Simulation summary

r2SCAN+rVV10 gives Fm-3m Ag(110) on P21/m ZrS3(001) a shortest distance across the interface of 2.58 Å and an interface dipole Δ of -0.71 eV.

r2SCAN+rVV10 predicts that Im-3m Li(111) on Pn-3m SiC2N4(111) has a shortest distance across the interface of 1.98 Å.

r2SCAN+rVV10 predicts that fcc Th(111) deposited on hexagonal MoTe2(0001) has a shortest distance across the interface of 3.29 Å and an interface dipole Δ of -0.61 eV.

r2SCAN+rVV10 predicts that pyrite-type PdAs2(100) deposited on tetragonal FeGa3(001) has a shortest distance across the interface of 2.34 Å and an interface dipole Δ of 0.69 eV.

r2SCAN+rVV10 gives cubic ErSb(100) deposited on hexagonal Ba4Ta2O9(0001) a shortest distance across the interface of 3.59 Å and an interface dipole Δ of 0.69 eV.

r2SCAN+rVV10 gives Pm-3m NdHg(110) on P-3m1 ZrSe2(0001) a shortest distance across the interface of 2.85 Å and an interface dipole Δ of -1.82 eV.

r2SCAN+rVV10 predicts that orthorhombic NiSi(001) deposited on orthorhombic ScAlN2(010) [wurtzite (10-10)] has a shortest distance across the interface of 1.78 Å and an interface dipole Δ of 2.50 eV.

r2SCAN+rVV10 gives L21 Co2FeAl(100) deposited on rhombohedral CuAlO2(01-12) a shortest distance across the interface of 1.95 Å and an interface dipole Δ of 0.404 eV.

r2SCAN+rVV10 gives cubic YMg(100) deposited on orthorhombic RuP2(101) a shortest distance across the interface of 2.62 Å and an interface dipole Δ of -2.01 eV.

r2SCAN+rVV10 gives fluorite-type NiSi2(111) deposited on cubic BAs(111)A, coincidence cell 3 a shortest distance across the interface of 2.04 Å and an interface dipole Δ of -0.416 eV.

r2SCAN+rVV10 predicts that antifluorite Rh2P(110) deposited on orthorhombic CaZrO3(100) has a shortest distance across the interface of 2.04 Å and an interface dipole Δ of 0.653 eV.

r2SCAN+rVV10 predicts that hexagonal Tc(0001) deposited on monoclinic ZnWO4(010) has a shortest distance across the interface of 2.12 Å and an interface dipole Δ of 0.45 eV.